Compound	Space group	Theory	Wavenumber of the lowest-lying optical phonon at the Brillouin zone centre (negative if imaginary) [cm⁻¹]
GaIrRuV	F-43m	DFT (PBEsol)	177.7
LaPdP	I41md	BEEF-vdW	60.43